Simulation summary

According to r²SCAN, beta-PbO₂ (P4₂/mnm, No. 136) has a cell volume V of 84.60 Å³ and a number of formula units Z of 2.
According to r²SCAN, Zn₄MgO₅ (I4̄, No. 82) has a unit cell volume (20 atoms) of 236.0 Å³.
At the r²SCAN level, SnAlPd₂ (P2₁/c, No. 14) shows a cell volume of 277.7 Å³, a number of atoms in the cell of 16 and a volume per atom of 17.36 Å³.
According to r²SCAN+D4, MoZnO₂Br₄ (C2, No. 5) has a conventional cell volume (Z = 2) of 401.6 Å³.